DFT results

* ordered AlP₀.₅As₀.₅ (P3m1): revPBE calculated lowest direct band-gap energy E_dir 1.895 eV
* Hf3N2S (P63/mmc): r2SCAN+rVV10 ρ_calc 12.46 g/cm^3, E_coh 7.33 eV atom⁻¹, density of states at the Fermi energy 0.067 per eV per atom